Formula  Symmetry  Case  Theory  Remark  Result  observed
V3B4  Immm  (001) surface, ending in V over B  r²SCAN  -  work function 3.93 eV  -
Al6N3PAs2  P3m1  -  PET-OMAD-S (machine-learned potential)  -  volume 15.5 Å³ per atom  -
rhombohedral AsBa₂I  R-3m  -  r2SCAN+rVV10  -  electron effective mass 0.44 electron masses  -
Li2SrGeS4  I-42m  interstitial H, in the growth that favours it most  r2SCAN with HSE06 band edges  -  formation energy with Fermi level in mid gap 1.76 eV  -
tetragonal MgSTe₄Zn₄  I-4m2  uniaxially strained by +4.5% along [110], zero transverse strain  HSE  -  computed band gap 2.01 eV  -
MgNi2O4  Cm  -  r2SCAN+U  -  nearest neighbours (Ni–O) 1.87 Å; nearest neighbours (Mg–O) 1.92 Å  -
tetragonal Se₄SnTl₂Zn  I-42m  -  HSE  -  electron effective mass 0.36 electron masses  -
orthorhombic AlBeCrSe₄(103) surface  Imma  -  r²SCAN  may be polar  surface energy 0.62 J/m²  -
tetragonal LaSr₄Zn₅  P4/mmm  -  r²SCAN  -  states at the Fermi level per eV per atom of its element (Sr 4d) 0.76; states at the Fermi level per eV per atom of its element (La 5d) 1.08; states at the Fermi level per eV per atom of its element (La 4f) 0.14; states at the Fermi level per eV per atom of its element (Zn 3d) 0.006  -
hexagonal CuSnY  P6₃mc  -  r²SCAN  -  resistivity times mean free path along worst axis 145 ×10⁻¹⁶ Ω m²  -
orthorhombic Ca₅Ga₆Mg  Immm  -  r²SCAN  -  wavelength (dip in reflectance) 490 nm; reflectance (dip in reflectance) 54 %  -
TbAgSe2  I41md  -  r²SCAN  -  electron effective mass 0.23 electron masses  -
defect chalcopyrite CdIn₂Te₄  -  -  HSE  -  computed least direct gap 1.69 eV  smallest direct gap = 1.25 eV (293 K, unpolarized, optical absorption)
Y5Te3  P63/mcm  -  r2SCAN+rVV10  -  interband ε2 (3 eV) 6.9; interband ε2 (5 eV) 8.8  -
PbS(100) [Fm-3m]/KCl(100) [Fm-3m] junction  -  -  r2SCAN+rVV10  -  work of separation 0.439 J/m²; shortest distance across 3.18 Å; interface dipole 0.810 eV  -
BaHf0.5Ge0.5O3/LaSc0.5Lu0.5O3 on LaSc0.5Lu0.5O3(001)  -  -  a dielectric-dependent hybrid + spin-orbit coupling  -  hole barrier from the first layer into the second -0.467 eV; computed first layer's gap 5.935 eV; computed second layer's gap 6.315 eV  -
triclinic AgAl₆  P-1  -  r²SCAN  -  reflectance (450 nm) 85 %; reflectance (550 nm) 82 %; reflectance (633 nm) 80 %; reflectance (650 nm) 79 %  -
orthorhombic RuTa₃  Cmcm  -  r²SCAN  -  interband ε2 (3 eV) 18; interband ε2 (5 eV) 14  -
Cd2SeS  P3m1  interstitial S  r2SCAN+rVV10 with HSE06 band edges  -  unpaired electrons (charge +1) 1; unpaired electrons (charge 0) 0.00  -
monoclinic CsMoO₇P₂  P2₁/c  -  HSE  -  sizes of the largest moments within atomic spheres (Mo) 1.75 μB  -
trigonal AlO₆SbSn  P-31c  O vacancy, in the growth limit that most favours this defect  r2SCAN with HSE06 band edges  further charges may be stable  formation energy with Fermi level at valence band top (charge +2) -2.34 eV; formation energy with Fermi level at valence band top (charge +1) -0.11 eV; formation energy with Fermi level at valence band top (charge 0) 2.26 eV  -
rhombohedral Co₂Cu₅(11-20) surface  R-3m  thickness t = 6.2 Å  DFT-LDA  doubtful: it includes the strain energy of another functional's geometry  surface energy 2.81 J/m²  -
triclinic In₂Y₁₃  P-1  -  r²SCAN  -  nearest neighbours (Y–In) 3.17 Å; nearest neighbours (Y–Y) 3.32 Å  -
thortveitite-type As₂Ca₂O₇  -  -  r²SCAN  -  formation energy -2.27 eV per atom  -